First-principles data

triclinic Pt2V2S6TeSe [P1], antiferromagnetic order between adjacent (001) planes; DFT (r2SCAN) (remark: doubtful: it includes the strain energy of another functional's geometry); relative energy vs. FM start 70.59 meV per V atom